DFT results

compound	space group	case	method	result
La2Ru2In3	P-1	-	r²SCAN	elastic constant (C11) 128 GPa; elastic constant (C12) 66.5 GPa; elastic constant (C13) 73.3 GPa; elastic constant (C22) 139 GPa; elastic constant (C23) 47.8 GPa; elastic constant (C33) 106 GPa
ordered Mg0.25Hg0.75Se0.25Te0.75	R3m	under biaxial strain of +1.6% in the (0001) plane, other dimensions fixed	HISS	theoretical band gap 0.47 eV
Cu6Se2S	C2/m	-	r²SCAN	volume 17.2 Å³/atom
Sc4Pt2AuAg	R-3m	(11-20) surface, 9.3 Å film	r²SCAN+SOC	theoretical band gap 0.00 eV